First-principles data

With DFT-HSE06, we obtain for CuScSe2 in P3m1, trigonal a calculated least direct gap of 2.25 eV.
Calculations on RbCrCl3 in I4/mcm with r2SCAN+U yield a calculated least direct gap of 0.34 eV.
Measurements on CuCl (F-43m) find a band gap of 3.4 eV (0 K). Calculations on CuCl-IV with r2SCAN+rVV10 yield a calculated least direct gap of 0.87 eV.
Calculations on SrPbS2 in P4/mmm with DFT-HSE06 yield a calculated least direct gap of 1.29 eV.
Calculations on CuMnSI in Cc, monoclinic with DFT-HSE06 yield a calculated least direct gap of 2.97 eV and a density of 4.49 g/cm³.
With DFT-HSE06, we obtain for NaCaBi in Pnma, orthorhombic a calculated least direct gap of 0.81 eV.
Calculations on Mg2ZnN2 in I4/mmm, tetragonal with DFT-HSE06 yield a calculated least direct gap of 1.43 eV.
Calculations on TlAgS in Pnma, orthorhombic with DFT-HSE06 yield a calculated least direct gap of 1.43 eV.